Computed values

Compound & Symmetry & Method & Result \\
\hline
β-NOTa & P2_1/c & DFT (PBEsol) & conventional cell volume 126.8 Å³; number of formula units Z 4 \\
tetragonal Al10Cu2MoW3 & P4/mmm & PET-OMat-S (machine-learned potential) & conventional cell volume 236.3 Å³; number of formula units Z 1 \\
orthorhombic Ca3IrN3 & Cmcm & DFT (PBE) & conventional cell volume (28 atoms) 442.4 Å³; volume per atom 15.80 Å³ \\
CdHgO2 & P3m1 & DFT (PBEsol) & conventional cell volume 67.42 Å³; number of formula units Z 1 \\
In4P2NSb & Cm & DFT (PBEsol) & conventional cell volume 389.9 Å³; number of atoms in the cell 16 \\
rhombohedral Fe8IrNb3 & R3m & r2SCAN meta-GGA & conventional cell volume (hexagonal axes) 478.4 Å³; number of atoms in the cell 36; volume per atom 13.29 Å³ \\
monoclinic Ni10O17Sr3 & C2/m & PBE+U & conventional cell volume 690.0 Å³; number of atoms in the cell 60 \\
hexagonal CoMg2Sn & P6_3/mmc & DFT (PBEsol) & conventional cell volume 142.8 Å³; number of atoms in the cell 8 \\
rhombohedral Cd2Hg2MgTe5 & R3m & r2SCAN meta-GGA & conventional cell volume (hexagonal axes, 30 atoms) 1052 Å³ \\
tetragonal CrNi2Rh & P4/mmm & r2SCAN meta-GGA & conventional cell volume (4 atoms) 47.80 Å³ \\
orthorhombic LaLiS4Si & Ama2 & r²SCAN+rVV10 & conventional cell volume (Z = 4) 607.9 Å³ \\
orthorhombic Bi2CaO6Rb & Pmc2_1 & r2SCAN meta-GGA & conventional cell volume (20 atoms) 297.4 Å³; volume per atom 14.87 Å³ \\